Calculated properties

Within r²SCAN+rVV10, C8H12CdCl2N6O6 in P-1 is found to have a C11 of 26.9 GPa, a C12 of 12.5 GPa, a C13 of 14.1 GPa, a C22 of 28.0 GPa, a C23 of 16.9 GPa and a C33 of 37.1 GPa.